## YInAl<sub>2</sub>O<sub>6</sub> (space group R32, #155)
PET-OMAD-S+D3(BJ) (machine-learned potential) results
unit cell volume (hexagonal axes, 30 atoms): 294.9 Å³

## SrCaCo<sub>4</sub>N<sub>4</sub> (space group I422, #97)
HSEsol results
volume of the unit cell: 276.0 Å³
number of formula units Z: 2
volume per atom: 13.80 Å³

## Rh<sub>5</sub>Pd<sub>2</sub>Zn (space group I4/mmm, #139)
DFT (PBEsol) results
unit-cell volume (Z = 2): 219.6 Å³
volume per atom: 13.73 Å³

## Ba<sub>3</sub>CdF<sub>8</sub> (space group Pm-3m, #221)
DFT (PBE) results
volume of the unit cell (Z = 1): 221.8 Å³
volume per atom: 18.49 Å³

## In<sub>2</sub>PAs (space group P3m1, #156)
DFT (PBE) results
cell volume: 112.0 Å³
number of formula units Z: 1

## ZrB<sub>12</sub> (space group Fm-3m, #225)
SevenNet-0 (machine-learned potential) results
volume of the conventional unit cell: 407.4 Å³
number of atoms in the cell: 52
volume per atom: 7.834 Å³

## InGa<sub>2</sub>Te<sub>4</sub> (space group I-42m, #121)
DFT (PBEsol) results
volume of the unit cell (14 atoms): 444.3 Å³

## La<sub>2</sub>Ru<sub>2</sub>SnSi (space group P4mm, #99)
r2SCAN meta-GGA results
unit cell volume: 140.1 Å³
number of formula units Z: 1

## Pa<sub>2</sub>O<sub>4</sub>S (space group R-3m, #166)
r2SCAN meta-GGA results
volume of the unit cell (hexagonal axes): 323.6 Å³
number of atoms in the cell: 21

## Zn<sub>6</sub>HgSe<sub>3</sub>Te<sub>4</sub> (space group R3m, #160)
Stillinger-Weber (force field) results
volume of the unit cell (hexagonal axes): 1114 Å³
number of atoms in the cell: 42
volume per atom: 26.52 Å³

## Ruddlesden–Popper Ba<sub>3</sub>Zr<sub>2</sub>O<sub>7</sub>
HSE06 hybrid DFT results
volume of the conventional unit cell (24 atoms): 382.8 Å³

## Ta<sub>4</sub>SiC<sub>2</sub>Sb (space group P-6m2, #187)
r2SCAN meta-GGA results
conventional cell volume: 117.8 Å³
number of atoms in the cell: 8
volume per atom: 14.73 Å³

## wurtzite GaN (space group P6<sub>3</sub>mc, #186)
PBE+D3(BJ) results
volume of the conventional unit cell: 46.70 Å³
number of atoms in the cell: 4
volume per atom: 11.67 Å³

## RuZn<sub>4</sub>Cd<sub>2</sub> (space group I4/mmm, #139)
r2SCAN+rVV10 results
unit cell volume: 232.5 Å³
number of atoms in the cell: 14

## BaCu<sub>2</sub>TiS<sub>4</sub> (space group P2<sub>1</sub>/c, #14)
r2SCAN+rVV10 results
unit cell volume: 693.4 Å³
number of formula units Z: 4

## B-phase VO<sub>2</sub>
MACE-MPA-0 (machine-learned potential) results
conventional cell volume: 289.0 Å³
number of formula units Z: 8

## TiNbRu<sub>2</sub> (space group Cmcm, #63)
HISS results
volume of the conventional unit cell (16 atoms): 236.7 Å³
volume per atom: 14.79 Å³

## WTe3O12 (space group R-3)
r2SCAN meta-GGA results
volume of the unit cell (hexagonal axes, Z = 3): 566.4 Å³

## NbCuAl (space group P6<sub>3</sub>/mmc, #194)
DFT-LDA results
conventional cell volume (6 atoms): 86.59 Å³
volume per atom: 14.43 Å³

## CdAs2O6 (space group P-31m)
r2SCAN meta-GGA results
unit cell volume: 99.72 Å³
number of atoms in the cell: 9

## IrZnIn (space group Pmmm, #47)
r2SCAN meta-GGA results
unit-cell volume (Z = 1): 57.00 Å³

## ScAsO<sub>3</sub> (space group R3m, #160)
DFT-LDA results
conventional cell volume (hexagonal axes): 207.3 Å³
number of atoms in the cell: 15

## VCo<sub>2</sub>Pb (space group Fm-3m, #225)
HSE12s results
remark: doubtful
unit cell volume: 278.3 Å³
number of atoms in the cell: 16
volume per atom: 17.40 Å³

## V2AlC (space group R3m)
DFT (PBEsol) results
cell volume (hexagonal axes, Z = 3): 140.4 Å³

## Ta<sub>3</sub>SiC (space group Cmcm, #63)
DFT (PBEsol) results
volume of the conventional unit cell (20 atoms): 279.7 Å³

## Ca<sub>3</sub>ZnO<sub>4</sub> (space group Pmm2, #25)
SevenNet-l3i5 (machine-learned potential) results
unit-cell volume (Z = 1): 123.8 Å³

## Cu<sub>2</sub>ZnY<sub>2</sub>Se<sub>5</sub> (space group Cm, #8)
r2SCANh results
remark: doubtful: it relaxed to a cell whose proportions differ from the given one's by over 8%
unit cell volume (Z = 2): 518.3 Å³
volume per atom: 25.91 Å³

## Pd<sub>2</sub>NiGe<sub>4</sub> (space group R-3m, #166)
r2SCAN meta-GGA results
unit cell volume (hexagonal axes, Z = 3): 344.3 Å³

## B2 CaCd (space group Pm-3m)
HSE06 hybrid DFT results
unit cell volume: 57.65 Å³
number of atoms in the cell: 2

## H4NiNBr3 (space group P63)
r2SCAN meta-GGA results
volume of the unit cell: 293.4 Å³
number of atoms in the cell: 18
volume per atom: 16.30 Å³

## CuNiGe<sub>3</sub>O<sub>8</sub> (space group Cm, #8)
BEEF-vdW results
unit-cell volume: 281.9 Å³
number of formula units Z: 2
volume per atom: 10.84 Å³

## ZnSe (space group Fm-3m)
DFT (PBEsol) results
unit-cell volume: 146.0 Å³
number of formula units Z: 4